First-principles data

With DFT (r2SCAN), we obtain for Ba2Os3O8 (C2/m, monoclinic) a unit cell volume of 394.9 Å³ and a number of atoms in the cell of 26.

Calculations on Zn3HgSe4 (Cm, monoclinic) with PET-OMat-S+D3(BJ) (machine-learned potential) yield a unit cell volume of 388.5 Å³ and a number of formula units Z of 2.

With r2SCAN+rVV10, we obtain for HgAu2S2 (C2/m, monoclinic) a unit cell volume (Z = 2) of 238.8 Å³.

Calculations on Zr15WO9N16 (R3, rhombohedral) with DFT (r2SCAN) yield a unit cell volume (hexagonal axes) of 1597 Å³ and a number of formula units Z of 3.

With DFT-PBE, we obtain for CrPbP (P21/c) a unit cell volume (12 atoms) of 245.8 Å³ and a volume per atom of 20.48 Å³.

With r2SCAN+U, we obtain for CrPuO3 (Pnma, orthorhombic) a unit cell volume (20 atoms) of 229.2 Å³ and a volume per atom of 11.46 Å³.

With MACE-MPA-0 (machine-learned potential), we obtain for TiO2 (P3_121, trigonal) a unit cell volume of 177.5 Å³, a number of atoms in the cell of 9 and a volume per atom of 19.72 Å³.

With DFT-PBEsol, we obtain for Ca2VRh3 (R-3m, rhombohedral) a unit cell volume (hexagonal axes) of 309.0 Å³ and a number of atoms in the cell of 18.